VMgTeO<sub>6</sub> [P-31c]; r²SCAN shifted to the HSE06 gap; long-wavelength limit of the optical refractive index n<sub>∞</sub> 2.08; clamped-ion dielectric permittivity ε(∞) 4.33; real refractive index (589 nm) 2.20; static electronic birefringence 0.345; Δn(589 nm) 0.515; constringence 7.4
CdK<sub>2</sub>CsBr<sub>5</sub> [I4/mcm]; r²SCAN+rVV10 shifted to the HSE06 gap; long-wavelength limit of the optical refractive index n<sub>∞</sub> 1.75; clamped-ion dielectric permittivity ε(∞) 3.05; real refractive index (589 nm) 1.78; static electronic birefringence 0.026; Δn(589 nm) 0.029; constringence 31
AmRb<sub>4</sub>F<sub>10</sub> [C2/m]; r²SCAN shifted to the HSE06 gap; long-wavelength limit of the optical refractive index n<sub>∞</sub> 1.55; clamped-ion dielectric permittivity ε(∞) 2.42; real refractive index (589 nm) 1.60; static electronic birefringence 0.078; Δn(589 nm) 0.095; lowest photon energy with direct absorption coefficient α<sub>dir</sub> ≥ 1 μm⁻¹ 3.31 eV
C<sub>16</sub>H<sub>24</sub>N<sub>2</sub>NiO<sub>14</sub>S<sub>2</sub> [P-1]; r²SCAN+rVV10 shifted to the HSE06 gap; long-wavelength limit of the optical refractive index n<sub>∞</sub> 1.89; clamped-ion dielectric permittivity ε(∞) 3.56; real refractive index (589 nm) 2.15; static electronic birefringence 0.703; Δn(589 nm) 1.250; lowest photon energy with direct absorption coefficient α<sub>dir</sub> ≥ 1 μm⁻¹ 2.43 eV
C18H24K2O8S2 [P-1]; r²SCAN+rVV10 shifted to the HSE06 gap; long-wavelength limit of the optical refractive index n<sub>∞</sub> 1.68; clamped-ion dielectric permittivity ε(∞) 2.81; real refractive index (589 nm) 1.71; static electronic birefringence 0.199; Δn(589 nm) 0.229; constringence 32
BaSn2S3 [P21/m]; r²SCAN+rVV10 shifted to the HSE06 gap; long-wavelength limit of the optical refractive index n<sub>∞</sub> 2.85; clamped-ion dielectric permittivity ε(∞) 8.13; real refractive index (589 nm) 3.32; static electronic birefringence 0.106; Δn(589 nm) 0.176; lowest photon energy with direct absorption coefficient α<sub>dir</sub> ≥ 1 μm⁻¹ 2.19 eV
PaBi<sub>2</sub>Cs<sub>2</sub>Te<sub>6</sub> [C2/m]; r²SCAN+rVV10 shifted to the HSE06 gap; long-wavelength limit of the optical refractive index n<sub>∞</sub> 2.64; clamped-ion dielectric permittivity ε(∞) 6.97; real refractive index (589 nm) 2.88; static electronic birefringence 0.290; Δn(589 nm) 0.417; lowest photon energy with direct absorption coefficient α<sub>dir</sub> ≥ 1 μm⁻¹ 3.48 eV
K2PbBe2F8 [R-3m]; r²SCAN shifted to the HSE06 gap; long-wavelength limit of the optical refractive index n<sub>∞</sub> 1.53; clamped-ion dielectric permittivity ε(∞) 2.33; real refractive index (589 nm) 1.54; static electronic birefringence 0.010; Δn(589 nm) 0.009; constringence 62
FrCaPS4 [P21/m]; r²SCAN+rVV10 shifted to the HSE06 gap; long-wavelength limit of the optical refractive index n<sub>∞</sub> 2.07; clamped-ion dielectric permittivity ε(∞) 4.28; real refractive index (589 nm) 2.13; static electronic birefringence 0.039; Δn(589 nm) 0.047; constringence 23
Y2CS [R3m]; r²SCAN shifted to the HSE06 gap; long-wavelength limit of the optical refractive index n<sub>∞</sub> 3.23; clamped-ion dielectric permittivity ε(∞) 10.4; real refractive index (589 nm) 3.22; static electronic birefringence 0.094; Δn(589 nm) 0.487; lowest photon energy with direct absorption coefficient α<sub>dir</sub> ≥ 1 μm⁻¹ 1.07 eV
Cs$_2$Mn(CO$_3$)$_2$ [R$\bar{3}$m, rhombohedral]; r²SCAN+U shifted to the HSE06 gap; long-wavelength limit of the optical refractive index n<sub>∞</sub> 1.67; clamped-ion dielectric permittivity ε(∞) 2.80; real refractive index (589 nm) 1.69; static electronic birefringence 0.147; Δn(589 nm) 0.156; constringence 53
Pd<sub>2</sub>LaF<sub>8</sub> [C2/m]; r²SCAN shifted to the HSE06 gap; long-wavelength limit of the optical refractive index n<sub>∞</sub> 1.82; clamped-ion dielectric permittivity ε(∞) 3.30; real refractive index (589 nm) 1.94; static electronic birefringence 0.167; Δn(589 nm) 0.362; lowest photon energy with direct absorption coefficient α<sub>dir</sub> ≥ 1 μm⁻¹ 2.48 eV
PbVO<sub>2</sub>H<sub>2</sub>F<sub>3</sub> [P-1]; r²SCAN+U+rVV10 shifted to the HSE06 gap; long-wavelength limit of the optical refractive index n<sub>∞</sub> 1.76; clamped-ion dielectric permittivity ε(∞) 3.11; real refractive index (589 nm) 1.79; static electronic birefringence 0.063; Δn(589 nm) 0.072; constringence 42
C<sub>17</sub>H<sub>13</sub>NOS<sub>2</sub> [P-1]; r²SCAN+rVV10 shifted to the HSE06 gap; long-wavelength limit of the optical refractive index n<sub>∞</sub> 2.00; clamped-ion dielectric permittivity ε(∞) 4.00; real refractive index (589 nm) 2.21; static electronic birefringence 0.553; Δn(589 nm) 0.931; lowest photon energy with direct absorption coefficient α<sub>dir</sub> ≥ 1 μm⁻¹ 2.63 eV
CoCa<sub>3</sub>N<sub>3</sub> [Cmcm]; r²SCAN shifted to the HSE06 gap; long-wavelength limit of the optical refractive index n<sub>∞</sub> 2.70; clamped-ion dielectric permittivity ε(∞) 7.30; real refractive index (589 nm) 3.06; static electronic birefringence 0.527; Δn(589 nm) 1.305; lowest photon energy with direct absorption coefficient α<sub>dir</sub> ≥ 1 μm⁻¹ 1.29 eV
IrAs3O9 [P-1]; r²SCAN shifted to the HSE06 gap; long-wavelength limit of the optical refractive index n<sub>∞</sub> 1.84; clamped-ion dielectric permittivity ε(∞) 3.37; real refractive index (589 nm) 1.89; static electronic birefringence 0.118; Δn(589 nm) 0.148; lowest photon energy with direct absorption coefficient α<sub>dir</sub> ≥ 1 μm⁻¹ 3.16 eV